First-principles data

Formula, Space group, Functional, Remark, Result
Cl₈K₃MgRb₃, "R3̄m, No. 166", HSE06, -, calculated minimum direct band gap 6.15 eV; calculated band gap including spin-orbit coupling 6.07 eV
HoO₉P₃, "Cc, No. 9", r2SCAN, 4f levels left out, E above hull 0.0 meV/atom; density 3.52 g/cm^3
As₄Cu₆S₉, "P1, No. 1", r2SCAN, -, ε_∞ (r2SCAN) 12.61
La₄SbSi₂, "I4̄2d, No. 122", r2SCAN, -, bare Drude plasma energy 1.74 eV; smallest principal value of unscreened ħω_p 1.38 eV; lowest-energy plasmon 12.97 eV; solar energy absorption of an opaque layer 55 %; daylight transmittance of a 10 nm film 33 %; width of the hyperbolic frequency range 0.00 eV